1. T-yttrium orthotantalate (I41/a), tantalum self-interstitial (Ta_i): DD-RSH-CAM (remark: further charges may be stable) ε(+/0) − E_v 5.65 eV, E_c − ε(+/0) 1.71 eV, ε(0/-) − E_v 5.77 eV, E_c − ε(0/-) 1.59 eV
2. Mo2RuTe4 (P-1): r²SCAN+rVV10 computed bandgap energy 0.15 eV
3. AgCuS2O8 (R-3): r²SCAN+U S–O nearest-neighbor distance 1.46 Å, Cu–O nearest-neighbor distance 1.99 Å, Ag–O nearest-neighbor distance 2.73 Å
4. CoAu3Sn6 (P21/c): r2SCAN meta-GGA DOS(E_F) (with SOC) 0.41 per eV per atom
5. Al5Ir6Nb (Immm), Mössbauer signal from 193Ir nuclei: r2SCAN meta-GGA average isomer shift relative to Ir metal -0.05 mm/s
6. potassium tricyanomethide (P-1): r2SCAN meta-GGA second-order elastic constant C45 -0.4 GPa, second-order elastic constant C46 -2.2 GPa, second-order elastic constant C56 -0.6 GPa
7. Ca2RhZn3 (P63/mmc): r2SCAN meta-GGA unscreened intraband plasma energy 4.16 eV, lowest principal unscreened plasma frequency 3.86 eV, lowest plasmon energy 11.46 eV, plasmonic FOM (−Re ε/Im ε) at 633 nm 0.44, solar absorptance α_s (opaque) 35 %, visible light transmittance of a 10 nm film 28 %
8. CaAgAlF6 (P-31c): r2SCAN meta-GGA second-order elastic constant C11 132 GPa, second-order elastic constant C12 83.2 GPa, second-order elastic constant C13 55.1 GPa, second-order elastic constant C33 68.4 GPa, second-order elastic constant C44 42.2 GPa, second-order elastic constant C15 4.5 GPa
9. Mg2BaSb2O8 (R-3): r2SCAN meta-GGA mean atomic volume 14.3 Å3/atom
10. Sn3NiCa3 (C2/m), Mössbauer signal from 119Sn nuclei: r2SCAN meta-GGA average Mössbauer isomer shift (IS) referenced to CaSnO3 or SnO2 1.93 mm/s
11. Ge4SiS6 (Cc): r²SCAN + SOC intrinsic conductivity normalised by the relaxation time τ at 900 K 0.00020 ×10¹⁸ per Ω m s
12. MnMo2TaC2 (Pc): r2SCAN meta-GGA total magnetic moment per atom 0.44 μB/atom
13. Ba2NAt (R-3m): r²SCAN+rVV10 mean atomic volume 32.3 Å3/atom
14. V2NaO5 (Pmmn): r²SCAN+U (remark: in its own antiferromagnetic order) total magnetic moment per atom 0.00 μB/atom
15. Ru4LuB4 (I41/acd): r2SCAN meta-GGA unscreened intraband plasma energy 2.10 eV, lowest principal unscreened plasma frequency 1.85 eV, lowest plasmon energy 23.72 eV, solar absorptance α_s (opaque) 44 %, visible light transmittance of a 10 nm film 17 %, bandwidth of hyperbolic dispersion 0.00 eV
16. Al0.75Pd0.25F3 (R-3c), random alloy: r2SCAN meta-GGA formation enthalpy -3.23 eV atom⁻¹